CdSbO₂Cl in P2₁/m, no. 11 | hybrid DFT (HSE06) | calculated smallest direct gap 3.59 eV | calculated SOC-corrected band gap 3.48 eV | calculated smallest direct gap including spin–orbit coupling (SOC) 3.59 eV
LaCuFeO₄(O₂) in P1, no. 1 | r²SCAN+U shifted to the HSE06 gap | calculated absorption onset energy minus bandgap 0.15 eV | direct-transition absorption onset at α = 10 × 10⁴ cm⁻¹ 2.55 eV | 589 nm absorption coefficient due to k-conserving transitions 0.00 per μm | limiting efficiency of a 0.5-micrometre-thick solar cell based on the direct absorption spectrum 14.1 %
MnFeF₅ (112̄) surface in C2/c, no. 15, outermost layer 2 F, subsurface F | r²SCAN+U | site-projected magnetic moment of the outermost Mn atoms 4.15 μ_B | site-projected magnetic moment of the outermost Fe atoms 4.00 μ_B
BaNi₂Cu₃ in Cmcm, no. 63 | DFT (r2SCAN) | real dielectric function ε1(633 nm) -3.3 | imaginary part of the dielectric function at 633 nm 17
hexagonal MoP, +0.75% shear deformation between [112̄0] and [11̄00] | DFT (r2SCAN) | average nearest-neighbor distance ⟨dNN⟩ 2.451 Å | shortest Mo–X distance (X in the first shell) 2.451 Å | longest center-to-vertex distance in the Mo coordination polyhedron 2.455 Å
ZrTi2Ni2Pd2As4 in Pm | DFT (r2SCAN) | plasma frequency ωp 1.03 eV | RMS Fermi velocity 2.07 ×10⁵ m/s | interconnect figure of merit ρλ 105 ×10⁻¹⁶ Ω m² | smallest intraband plasma frequency 0.88 eV | largest intraband plasma frequency 1.17 eV | resistivity–mean free path product along the best axis 84.4 ×10⁻¹⁶ Ω m²
LiBa3Ta2O9 in P-3m1, neutral B interstitial, 30-atom cell, from the pure elements | hybrid DFT (HSE06) (remark: doubtful: it includes the strain energy of another functional's geometry) | ΔEf -5.67 eV
La₂GaP in Cmcm, no. 63 | DFT (r2SCAN) | transition temperature Tc calculated with μ* set to 0.10 0.17 K | transition temperature Tc calculated with μ* set to 0.16 0.00 K